First-principles data

| Crystal | Symmetry | Functional | Result |
|---|---|---|---|
| LaPd2Zn3 | P6/mmm | r²SCAN | absolute value of the nuclear quadrupole coupling constant of zinc 16.5 MHz; frequency of the uppermost Zn NQR line 4.52 MHz |
| BaZn2Al6 | P4/mmm | r²SCAN | absolute value of the nuclear quadrupole coupling constant of zinc 5.37 MHz; frequency of the uppermost Zn NQR line 1.61 MHz |
| NaTl3Zn2F8 | P-3m1 | r²SCAN | absolute value of the nuclear quadrupole coupling constant of zinc 6.43 MHz; frequency of the uppermost Zn NQR line 1.93 MHz |
| TaNb | P21/m | r²SCAN | absolute value of the nuclear quadrupole coupling constant of niobium 9.77 MHz; frequency of the uppermost Nb NQR line 1.62 MHz |